H14SiC4N2F6 in P-1 was studied in r²SCAN+rVV10 shifted to the HSE06 gap, where its static refractive index n(0) equals 1.47, its clamped-ion dielectric permittivity ε(∞) equals 2.16, its n(589 nm) equals 1.48, its long-wavelength Δn equals 0.007, its optical anisotropy Δn (589 nm) equals 0.008 and its V-number equals 99.

LuSc3O6 (lutetium scandium oxide) in R3 (on the lattice of LaSc3O6) was studied in DFT (PBEsol) (remark: without LO-TO splitting), where its ω_max(Γ) equals 592 1/cm.

Within r2SCAN meta-GGA, Pt4Ge (platinum germanide) in P-1 is found to have a crystal density of 18.44 g cm⁻³, a decomposition energy (negative if stable) of 34 meV/atom, an energy of cohesion of 5.54 eV atom⁻¹ and a density of states at the Fermi energy of 0.58 per eV per atom.

Cs2NaBrF6 in I4/mmm was studied in r2SCAN meta-GGA, where its energy above the hull (EAH) equals 33 meV/atom, its energy of cohesion equals 3.08 eV atom⁻¹ and its crystal density equals 4.16 g cm⁻³.